Simulation summary

According to r2SCAN meta-GGA, La2FeSi2 (space group C2/m) has a cell volume per atom of 23 Å^3/atom. According to r2SCAN+rVV10, α-In2Se3 monolayer (tetrahedral In down) on a VSe2 electrode has an unrelaxed work of adhesion of 0.244 J/m², an out-of-plane spacing between the 2D layer and the electrode of 3.46 Å, a contact work function of 5.225 eV and a vacuum level change (sheet-covered minus bare surface) of 1.250 eV.